Simulation summary

Au2In2CuSb (R3m, no. 160) by HSE03 → unit cell volume (hexagonal axes) 405.5 Å³, number of formula units Z 3
AlMoN2 (P-3m1) by PET-OMat-S (machine-learned potential) → cell volume V (4 atoms) 37.25 Å³, volume per atom 9.312 Å³
GeSi2O6 (C222) by DFT-LDA → cell volume (Z = 2) 259.3 Å³, volume per atom 14.40 Å³
Hf4RhGa (P4/mmm) by hybrid DFT (HSE06) → conventional cell volume 116.1 Å³, number of formula units Z 1, volume per atom 19.35 Å³